Computed values

With HSE06, on the structure from r2SCANh, we obtain for monoclinic Ca2YNbO6 (space group P21/c) an ε∞ (HSE06) of 4.01.